Simulation summary

Crystal & Symmetry & System & Theory & r2SCAN+G0W0 band gap with SOC [eV] & Energy separation between spin-up and spin-down conduction band minima from single-shot GW on r2SCAN with SOC [eV] & Position of the lowest empty d state relative to the CBM from r²SCAN-based G₀W₀ with spin-orbit coupling [eV] \\
\hline
LaCuO3 & R-3c & start: r²SCAN & spin-polarised G0W0@r2SCAN (with PBEsol+U's spin-orbit coupling added) & 1.13 & 0.00 & 0.00 \\